Calculated properties

Calculations on CdRb2F4 in I4/mmm (ε_biax = +1.6% in the (001) plane, all other strains zero) with r2SCAN+D3(BJ)-ATM yield an energy relative to the unstrained cell of 3.130 meV/atom and a mean in-plane stress, positive in tension of 1.559 GPa.
With r2SCAN, we obtain for Li2MgZnN2 in R3m (+3% shear strain between [11-20] and [1-100]) an energy relative to the unstrained cell of 2.539 meV/atom and a shear stress of 2.746 GPa.